| formula | symmetry | theory | result |
|---|---|---|---|
| cubic Cd4LaY | #216 | DFT-PBEsol | cell volume V 576.3 Å³; number of atoms in the cell 24 |
| orthorhombic BaAg2GeTe4 | #23 | hybrid DFT (HSE06) | cell volume V (Z = 2) 532.5 Å³ |
| cubic GeCO4 | #216 | DFT-PBE | cell volume V 367.0 Å³; number of atoms in the cell 24 |
| La2ScAlO6 | P4/mmm | DFT-PBEsol | cell volume V (Z = 1) 119.2 Å³; volume per atom 11.92 Å³ |
| tetragonal Ba3SnN | #123 | DFT (r2SCAN) | cell volume V (Z = 1) 170.0 Å³; volume per atom 33.99 Å³ |
| Hf2PdIn | P4/mmm | HISS | cell volume V 78.84 Å³; number of atoms in the cell 4; volume per atom 19.71 Å³ |
| tetragonal Pr3Mg | #139 | DFT (r2SCAN) | cell volume V 260.0 Å³; number of atoms in the cell 8 |
| rhombohedral KBiSe2 | #166 | DFT-PBEsol | cell volume V (hexagonal axes, Z = 3) 355.6 Å³ |
| Al2InGaP3As | Cm | GFN1-xTB (tight binding) | cell volume V 363.0 Å³; number of atoms in the cell 16 |
| tetragonal Cs2TeI4 | #123 | r2SCAN+rVV10 | cell volume V (7 atoms) 357.1 Å³ |
| triclinic Ca8La8MnFe8Ta7O48 | #1 | r2SCAN+U | cell volume V 997.6 Å³; number of formula units Z 1 |
| monoclinic ZrMo5N6 | #12 | DFT-PBE | cell volume V (24 atoms) 252.1 Å³ |